With r²SCAN+rVV10, we obtain for ThHTeBr (R3m) a relaxation strain of the exfoliated layer of 0.0 %, a bulk interlayer spacing of 7.20 angstrom and a closest interlayer contact distance of 4.00 angstrom.